Ti3RuO8(0 0 1) surface (Immm, No. 71), 2 O termination above Ti3RuO4; r2SCAN; local magnetic moment of the topmost Ru atoms 1.22 μB
UAl2 (Fd-3m), (100) surface, ending in half a plane of Al over U; r2SCAN; local magnetic moment of the topmost U atoms 2.71 μB
C14 Laves phase TiFe2(10-11) surface, a half layer of Fe termination above TiFe; r2SCAN; local magnetic moment of the topmost Fe atoms 2.91 μB; local magnetic moment of the topmost Ti atoms 1.45 μB
BaCaMnTe3 (Cmcm), (100) surface, ending in BaCaMnTe3 over BaCaMnTe3; r2SCAN+rVV10; local magnetic moment of the topmost Mn atoms 4.30 μB